DFT results

Task: estimate the DFT (r2SCAN) result for LiZn2AlS4 (lithium zinc aluminum sulfide) (space group No. 31).
Answer: conventional cell volume (16 atoms) 314.4 Å³ and volume per atom 19.65 Å³

Q: What does PBE+D3(BJ) give for Sn2CdZnO4 (tin cadmium zinc oxide) (space group No. 123)?
A: The conventional cell volume is 113.1 Å³, the number of formula units Z is 1 and the volume per atom is 14.14 Å³.

Task: estimate the DFT (PBEsol) result for BeZn3S3Se (space group R3m).
Answer: conventional cell volume (hexagonal axes) 448.7 Å³ and number of atoms in the cell 24

Task: estimate the DFT (r2SCAN) result for Zr5SiSb2 (space group I4/mcm).
Answer: conventional cell volume 671.7 Å³ and number of atoms in the cell 32

Q: What does DFT (r2SCAN) give for ScMgPd6 intermetallic (space group No. 123)?
A: The conventional cell volume (8 atoms) is 123.7 Å³.

Task: estimate the DFT (PBEsol) result for ScIn2GaN4 (scandium indium gallium nitride) (space group No. 65).
Answer: conventional cell volume 184.2 Å³, number of formula units Z 2 and volume per atom 11.51 Å³

Task: estimate the DFT (r2SCAN) result for LaY2ScSe4 (space group P2/m).
Answer: conventional cell volume (Z = 1) 194.2 Å³

Q: What does hybrid DFT (HSE06) give for SiSn (space group No. 186)?
A: The conventional cell volume is 433.6 Å³ and the number of atoms in the cell is 16.

Q: What does DFT (r2SCAN) give for Ba5Se4Te (space group No. 87)?
A: The conventional cell volume (20 atoms) is 763.4 Å³.

Q: What does PBE+D3(BJ) give for CsRbO2 (cesium rubidium oxide) (space group No. 44)?
A: The conventional cell volume is 195.4 Å³ and the number of formula units Z is 2.

Q: What does DFT (r2SCAN) give for Au2SbSe (space group Cm)?
A: The conventional cell volume (Z = 2) is 193.8 Å³.

Task: estimate the MACE-MPA-0 (machine-learned potential) result for MnAsO4 (space group No. 63).
Answer: conventional cell volume 302.2 Å³, number of formula units Z 4 and volume per atom 12.59 Å³